Calculated properties

Sn<sub>3</sub>S<sub>4</sub>Se<sub>2</sub> (Cm, #8) by PBE+D3(BJ) -> volume of the unit cell 422.5 Å³, number of formula units Z 2
LaEuAu<sub>2</sub> (P2<sub>1</sub>/m, #11) by r²SCAN -> volume of the unit cell (8 atoms) 218.8 Å³
Sr<sub>2</sub>Ru (Fm-3m, #225) by HSE06 -> volume of the unit cell (Z = 4) 376.0 Å³
Sr<sub>2</sub>In<sub>2</sub>O<sub>5</sub> (I-42m, #121) by PBEsol -> volume of the unit cell 286.2 Å³, number of atoms in the cell 18
Sc<sub>2</sub>RuCo (P4/mmm, #123) by LDA -> volume of the unit cell (4 atoms) 58.82 Å³, volume per atom 14.70 Å³
SrZnSn<sub>5</sub> (Cmc2<sub>1</sub>, #36) by r²SCAN -> volume of the unit cell (Z = 4) 856.0 Å³
TiRh (R-3m) by PET-OMAD-S (machine-learned potential) -> volume of the unit cell (hexagonal axes, 6 atoms) 87.95 Å³, volume per atom 14.66 Å³
VMn<sub>2</sub>Co<sub>3</sub>As<sub>3</sub> (C222<sub>1</sub>, #20) by r²SCAN -> volume of the unit cell 505.8 Å³, number of formula units Z 4, volume per atom 14.05 Å³